formula; symmetry; method; r2SCAN+SOC band gap [eV]
rock-salt ScBi; Fm-3m; r2SCAN with spin-orbit coupling; 0.00